DFT results

r2SCAN+rVV10 gives chalcopyrite CaGeN<sub>2</sub> a unit cell volume (16 atoms) of 208.3 Å³. r2SCAN+rVV10 predicts that Fr<sub>4</sub>HfPo<sub>4</sub> in I-42m has a unit cell volume (18 atoms) of 987.3 Å³. PET-OMAD-S+D3(BJ) (machine-learned potential) gives As<sub>3</sub>Ga<sub>7</sub>P<sub>2</sub>Sb<sub>2</sub> in R3m a unit cell volume (hexagonal axes, Z = 3) of 954.5 Å³. PET-OMat-S (machine-learned potential) predicts that TiReSi in P-62m has a unit cell volume of 130.6 Å³ and a number of formula units Z of 3. PET-MAD-S 1.6 (machine-learned potential) gives Cu<sub>3</sub>Hf<sub>3</sub>MoTi<sub>3</sub>W<sub>2</sub> in Imm2 a unit cell volume (Z = 2) of 388.0 Å³. r2SCAN+rVV10 predicts that EuPb2Sb2 in P-3m1 has a unit cell volume of 173.7 Å³, a number of formula units Z of 1 and a volume per atom of 34.74 Å³. MS2 gives CsLi<sub>3</sub>S<sub>2</sub> in P-3m1 a unit cell volume of 196.0 Å³ and a number of formula units Z of 1. GGA-PBE predicts that GeO<sub>4</sub>Si in Cmmm has a unit cell volume of 107.2 Å³ and a number of formula units Z of 2.